Calculations on Co4Pt in #71 with r2SCAN yield a unit cell volume of 118.7 Å³ and a number of formula units Z of 2. With revPBE+D3(BJ), we obtain for Au3Cd in #194 a unit cell volume (Z = 2) of 139.6 Å³ and a volume per atom of 17.45 Å³. Calculations on Fe2VO5 in Cmc21 with r2SCAN+U yield a unit cell volume (32 atoms) of 360.6 Å³. With PBEsol, we obtain for Ga4Al2N5P in #8 a unit cell volume (Z = 2) of 297.2 Å³.